Compound, Symmetry, Theory, Frohlich mass (hole) [m0], Frohlich mass (electron) [m0]
Ga4Sb3As, I-42m, r2SCAN, 0.30, 0.033